First-principles data

In3 Zn2(1 0 1) slab in P4/mbm, 12.6 Å film by r2SCAN+SOC → work function 4.1 eV